Zr4Ni4Si3Ge in Pm | r²SCAN+rVV10 | unit cell volume: 178.9 Å³ | number of formula units Z: 1
Hf<sub>4</sub>SeS in Amm2 | GGA-PBEsol | unit cell volume: 234.6 Å³ | number of formula units Z: 2